{"formula": "ordered CdTe₀.₂₅S₀.₇₅", "sg": "I4̄2m, no. 121", "case": "temperature: 300, bands: hse06, carriers: electrons, doping: 19", "xc": "AMSET without the carriers' screening of phonons (r2SCAN's bands fitted to HSE06's, with spin-orbit coupling)", "n-type Seebeck coefficient S (10¹⁹ cm⁻³, 300 K, AMSET) [μV K⁻¹]": -96, "peak n-type thermoelectric power factor S²σ at 300 K from AMSET [μW/(cm K²)]": 2.4, "maximum n-type power factor along the best axis at 300 K (AMSET) [μW/(cm K²)]": 2.5, "AMSET n-type PF_best/PF_worst at 300 K and the optimal doping for the best axis": 1.0, "maximum n-type thermoelectric figure of merit at 300 K for an assumed κL": 0.07}
{"formula": "Ag2ZnGeTe4", "sg": "I-4", "case": "temperature: 300, bands: hse06, carriers: electrons, doping: 19", "xc": "AMSET without the carriers' screening of phonons (r2SCAN's bands fitted to HSE06's, with spin-orbit coupling)", "n-type Seebeck coefficient S (10¹⁹ cm⁻³, 300 K, AMSET) [μV K⁻¹]": -128, "peak n-type thermoelectric power factor S²σ at 300 K from AMSET [μW/(cm K²)]": 10.7, "maximum n-type power factor along the best axis at 300 K (AMSET) [μW/(cm K²)]": 11.9, "AMSET n-type PF_best/PF_worst at 300 K and the optimal doping for the best axis": 1.4, "maximum n-type thermoelectric figure of merit at 300 K for an assumed κL": 0.21}